DFT results

| Crystal | Symmetry | Case | Method | Remark | Top optical phonon [cm-1] | observed |
|---|---|---|---|---|---|---|
| C | Fd-3m | +1.6% uniaxial strain along [001], other dimensions held | RPBE | without LO-TO splitting | 1263 | unstrained C (diamond, Fd-3m): highest zone-centre phonon = 1331 cm⁻¹ (Raman) |